## cubic TiNbMo2 (space group Fm-3m)
r²SCAN results
energy above hull: 48 meV/atom
cohesive energy: 5.67 eV/atom
states at Fermi level: 1.13 per eV per atom
unenhanced Sommerfeld coefficient: 10.64 mJ/(mol K²)
density: 8.54 g/cm³

## hexagonal Sc2Co3Ir3B4 (space group P6/mmm)
PBEsol+DMFT results
electronic heat capacity coefficient γ: 28.62 mJ/(mol K²)

## In2IrO6 (space group P42/mnm)
r²SCAN results
vibrational entropy (50 K): 12.6 J/(mol K)
vibrational entropy (100 K): 46.8 J/(mol K)
vibrational entropy (200 K): 118.8 J/(mol K)
vibrational entropy (298 K): 180.0 J/(mol K)
vibrational entropy (600 K): 314.1 J/(mol K)
vibrational entropy (1000 K): 423.9 J/(mol K)

## hexagonal Sr2Zn6Ge3 (space group P-62m)
r²SCAN results
energy above hull: 10 meV/atom
cohesive energy: 2.57 eV/atom
states at Fermi level: 0.19 per eV per atom
unenhanced Sommerfeld coefficient: 4.8 mJ/(mol K²)
density: 5.97 g/cm³

## tetragonal Pt2CrAl (space group I4/mmm)
r²SCAN results
energy above hull: 25 meV/atom
cohesive energy: 5.38 eV/atom
states at Fermi level: 0.31 per eV per atom
unenhanced Sommerfeld coefficient: 2.96 mJ/(mol K²)
density: 13.43 g/cm³
formation energy with spin-orbit coupling: -0.747 eV/atom

## LaPS4 (space group I41/acd)
r²SCAN+rVV10 results
isochoric heat capacity (50 K): 34.8 J/(mol K)
isochoric heat capacity (100 K): 73.8 J/(mol K)
isochoric heat capacity (200 K): 112.2 J/(mol K)
isochoric heat capacity (298 K): 129.0 J/(mol K)
isochoric heat capacity (600 K): 143.4 J/(mol K)
isochoric heat capacity (1000 K): 147.6 J/(mol K)

## RuO3 (space group P6322)
r²SCAN, harmonic results
zero-point energy by r2SCAN: 75.9 meV per atom
vibrational entropy at 298 K by r2SCAN: 59.6 J/(mol K)

## MoSnSb (space group Fddd)
r²SCAN results
energy above hull: 127 meV/atom
cohesive energy: 3.70 eV/atom
states at Fermi level: 0.73 per eV per atom
unenhanced Sommerfeld coefficient: 5.16 mJ/(mol K²)
density: 8.80 g/cm³
formation energy with spin-orbit coupling: 0.118 eV/atom

## tetragonal Mg3Ag2In (space group P4/mmm)
r²SCAN results
energy above hull: 6 meV/atom
cohesive energy: 2.39 eV/atom
states at Fermi level: 0.30 per eV per atom
unenhanced Sommerfeld coefficient: 4.26 mJ/(mol K²)
density: 5.72 g/cm³

## monoclinic La2MgRhO6 (space group P21/c)
r²SCAN results
vibrational entropy (50 K): 14 J/(mol K)
vibrational entropy (100 K): 54 J/(mol K)
vibrational entropy (200 K): 139 J/(mol K)
vibrational entropy (298 K): 212 J/(mol K)
vibrational entropy (600 K): 366 J/(mol K)
vibrational entropy (1000 K): 489 J/(mol K)

## Nb3Bi (space group Pm-3n)
r²SCAN results
vibrational entropy (50 K): 12.0 J/(mol K)
vibrational entropy (100 K): 44.4 J/(mol K)
vibrational entropy (200 K): 99.2 J/(mol K)
vibrational entropy (298 K): 136.0 J/(mol K)
vibrational entropy (600 K): 204.0 J/(mol K)
vibrational entropy (1000 K): 254.4 J/(mol K)

## V(SeO3)2 (space group P21/c)
r²SCAN+U results
vibrational entropy (50 K): 17.1 J/(mol K)
vibrational entropy (100 K): 50.4 J/(mol K)
vibrational entropy (200 K): 119.7 J/(mol K)
vibrational entropy (298 K): 178.2 J/(mol K)
vibrational entropy (600 K): 309.6 J/(mol K)
vibrational entropy (1000 K): 417.6 J/(mol K)